Calculated properties

| Formula | Space group | Theory | Result |
|---|---|---|---|
| CrMoO6 | P4/mmm | r2SCAN | volume of the unit cell (Z = 1) 101.8 Å³; volume per atom 12.72 Å³ |
| Hf4Fe6CoGe6 | Im-3m | PBE | unit cell volume (34 atoms) 486.9 Å³ |